DFT results

According to CAM-B3LYP, chalcopyrite AgGaTe<sub>2</sub> has a calculated band gap of 3.4 eV. In the lab, AgGaTe2 (I-42d) shows a band gap of 1.32 eV (chalcopyrite, 300 K).